Computed values

crystal & symmetry & theory & remark & result \\
\hline
Ba-Au compound Ba$_{2}$Au & P$\bar{3}$m1 & MS0 & - & unit-cell volume (3 atoms) 152.1 Å³ \\
K3GdI3Cl3 & R3 & r2SCAN+rVV10 & - & unit-cell volume (hexagonal axes, 30 atoms) 1158 Å³ \\
cesium rubidium cobalt fluoride CsRb$_{2}$CoF$_{6}$ & P$\bar{1}$ & PBE+U & - & unit-cell volume 205.0 Å³; number of atoms in the cell 10 \\
barium calcium carbonate & C2 & r2SCAN meta-GGA & - & unit-cell volume (20 atoms) 285.0 Å³; volume per atom 14.25 Å³ \\
cadmium tin zinc oxide Cd$_{2}$SnZnO$_{4}$ & P4mm & LDA+U & - & unit-cell volume (Z = 1) 109.8 Å³ \\
SiGeO$_{4}$ & P6$_{3}$ & rigid-ion Morse (force field) & doubtful & unit-cell volume 226.3 Å³; number of formula units Z 2 \\
Zr$_{9}$O$_{2}$N$_{4}$ & C2/m & r2SCAN meta-GGA & - & unit-cell volume (30 atoms) 435.9 Å³; volume per atom 14.53 Å³ \\
cesium tetrafluoroantimonate(III) & C2 & DFT-LDA & doubtful: it relaxed to a cell whose proportions differ from the given one's by over 8% & unit-cell volume 237.1 Å³; number of atoms in the cell 12 \\
zirconium tin germanide ZrSnGe$_{2}$ & C2/m & r2SCAN meta-GGA & - & unit-cell volume (Z = 40) 3360 Å³ \\
Cd24Zn7TiO32 & Cm & r2SCAN meta-GGA & - & unit-cell volume (Z = 2) 1935 Å³ \\
Mn-Co-Pd-Fe compound MnCoPd$_{2}$Fe$_{8}$ & I4mm & DFT (PBEsol) & - & unit-cell volume 285.0 Å³; number of formula units Z 2 \\
La$_{2}$Se$_{2}$HI & Pmm2 & MACE-MPA-0+D3(BJ) (machine-learned potential) & - & unit-cell volume (6 atoms) 165.3 Å³; volume per atom 27.55 Å³ \\
C$_{11}$H$_{16}$Cu$_{3}$N$_{6}$OS$_{3}$ & P$\bar{1}$ & r2SCAN+rVV10 & - & unit-cell volume (Z = 2) 878.4 Å³ \\
lanthanum osmium zinc carbide LaOs$_{2}$Zn$_{2}$C & P4/mmm & r2SCAN meta-GGA & - & unit-cell volume (Z = 1) 95.54 Å³ \\
barium aluminum silicide BaAlSi & P$\bar{6}$m2 & r2SCAN meta-GGA & - & unit-cell volume (Z = 1) 83.55 Å³; volume per atom 27.85 Å³ \\
Pd$_{5}$GeP & P4/mmm & vdW-DF3-opt2 & - & unit-cell volume (7 atoms) 105.1 Å³ \\